Calculated properties

compound  symmetry  method  remark  bulk over shear modulus  longitudinal sound speed [km/s]  transverse sound speed [km/s]  mean sound speed [km/s]  Debye temperature [K]  minimum lattice thermal conductivity [W/(m K)]
monoclinic PdCu₂Au₂Zn₂  C2/m  r²SCAN  metallic, and in good metals electrons carry most of the heat  4.65  3.89  1.59  1.80  220  0.67
tetragonal Mg₄HfPd₅  P4/mmm  r²SCAN  metallic, and in good metals electrons carry most of the heat  3.39  3.87  1.78  2.01  236  0.64
monoclinic BaAgTaS₄  P2₁/m  r²SCAN+rVV10  -  2.25  3.08  1.63  1.82  184  0.41
La2Zn4InAl3  P-4m2  r²SCAN  metallic, and in good metals electrons carry most of the heat  1.61  4.81  2.80  3.11  338  0.77
orthorhombic SrPd₃O₆  Cmmm  r²SCAN  -  2.80  6.17  3.04  3.41  442  1.3
tetragonal ordered Mg₁.₅Zn₀.₅Au  P4/mmm  r²SCAN  metallic, and in good metals electrons carry most of the heat  2.46  3.78  1.94  2.17  250  0.63
Heusler ScPt₂Al  -  r²SCAN  metallic, and in good metals electrons carry most of the heat  12.0  3.96  1.09  1.24  146  0.54
monoclinic Cu₂HfSe₃  C2/m  r²SCAN  -  2.06  3.52  1.91  2.13  230  0.54
triclinic Ni₂PtSe₄  P-1  r²SCAN  metallic, and in good metals electrons carry most of the heat  2.36  4.06  2.11  2.36  267  0.66
Sc3Co2In4  P-6  r²SCAN  metallic, and in good metals electrons carry most of the heat  1.61  4.69  2.73  3.03  338  0.79
tetragonal NbFeIrPt  I-4m2  r²SCAN  metallic, and in good metals electrons carry most of the heat  2.14  5.22  2.80  3.12  379  1.0
cubic lead diselenide (PbSe₂)  Pa-3  r²SCAN+rVV10  -  5.64  2.86  1.08  1.23  116  0.28
monoclinic Nb₂NiSe₆  C2/m  r²SCAN+rVV10  metallic, and in good metals electrons carry most of the heat  1.95  3.35  1.85  2.06  220  0.50
tetragonal Sr₂AuZn₃Ge₄  P-4m2  r²SCAN  metallic, and in good metals electrons carry most of the heat  2.19  3.97  2.11  2.36  257  0.61
tetragonal La₅Si₂Bi  I4/mcm  r²SCAN  metallic, and in good metals electrons carry most of the heat  2.15  3.55  1.90  2.12  201  0.41
hexagonal Y₃Ru₃Ge₂Si  P-62m  r²SCAN  metallic, and in good metals electrons carry most of the heat  1.78  5.57  3.15  3.51  398  0.96